Computed values

Formula, Space group, Theory, m_e* [m0]
CsGaPH, P3m1, r2SCAN+D4, 0.17
LaPSe₄, P2₁/m, r2SCAN+rVV10, 0.82
LiAc(SO₄)₂, P3̄m1, r²SCAN, 0.68
KTmGeCl₆, P312, r2SCAN+rVV10, 1.40
KTl2AlF6, Fm-3m, r²SCAN, 0.52
Fr₂AgBiCl₆, Fm3̄m, optB88-vdW, 0.37
Sr₅OSe₄, I4, r2SCAN+rVV10, 0.52
Li₄BiMnO₆, C2, r2SCAN+U, 0.88